DFT results

NpCl4 in I41/amd
functional: r2SCAN+rVV10
total spin moment: 3.0 μB per formula unit

FeCo₂In₄ in I4/mmm, tetragonal
functional: DFT (PBEsol)
remark: doubtful
total spin moment: 0.15 μB per formula unit

A15 Nb₃Te
functional: r2SCAN+rVV10
total spin moment: 0.00 μB per formula unit

PtInSn in F4̄3m, cubic
functional: r2SCAN meta-GGA
total spin moment: 0.00 μB per formula unit

Ca₂FeTaO₆ in P4/mmm, tetragonal
functional: mBEEF
remark: doubtful: the k-mesh, or the interpolation on it, may be too coarse; another spin order may be lower
total spin moment: 4.70 μB per formula unit

guanajuatite (bismuth selenide)
functional: vdW-DF-cx
total spin moment: 0.00 μB per formula unit

V3MnGa2C2 in P3m1
functional: r2SCAN meta-GGA
total spin moment: 2.73 μB per formula unit

Nb₂Ir₂GaAs in I4̄2d, tetragonal
functional: r2SCAN meta-GGA
total spin moment: 0.00 μB per formula unit

Pd₃Bi₅Te in I4mm, tetragonal
functional: DFT (PBEsol)
total spin moment: 0.00 μB per formula unit

TmMn₂O₅ in Pbam, orthorhombic
functional: r2SCAN+U
remark: 4f moments left out
total spin moment: 0.00 μB per formula unit

monoclinic tungsten dioxide
functional: HSE06 hybrid DFT
total spin moment: 0.00 μB per formula unit

NaLiBeF₄ in R3̄, rhombohedral
functional: r2SCAN meta-GGA
total spin moment: 0.00 μB per formula unit

Fe4Co3 in R-3m
functional: r2SCAN meta-GGA
total spin moment: 16.60 μB per formula unit

Mg₂CdS₃ in Cmc2₁, orthorhombic
functional: r2SCAN+rVV10
total spin moment: 0.00 μB per formula unit

L12 ScRh₃
functional: optB88-vdW
total spin moment: 0.00 μB per formula unit

La₆FeSn₂ in P6̄2m, hexagonal
functional: r2SCAN meta-GGA
total spin moment: 0.00 μB per formula unit

LiBiP2O7 in C2
functional: r2SCAN meta-GGA
total spin moment: 0.00 μB per formula unit

BeMo2O7 in C2
functional: r2SCAN meta-GGA
total spin moment: 0.00 μB per formula unit

Ir₃InGa₂ in P4/mmm, tetragonal
functional: r2SCAN meta-GGA
total spin moment: 0.00 μB per formula unit

Lu₂BiScS₆ in C2/m, monoclinic
functional: r2SCAN+rVV10
total spin moment: 0.00 μB per formula unit

Th₂Fe₂In in Cmmm, orthorhombic
functional: r2SCAN meta-GGA
total spin moment: 0.00 μB per formula unit

Hf2InC MAX phase in P63/mmc
functional: r2SCAN meta-GGA
total spin moment: 0.00 μB per formula unit

Ba₃Lu₂TcO₉ in P3̄m1, trigonal
functional: r2SCAN meta-GGA
total spin moment: 1.00 μB per formula unit

silver sulfide in P2₁2₁2₁, orthorhombic
functional: r2SCANh
total spin moment: 0.00 μB per formula unit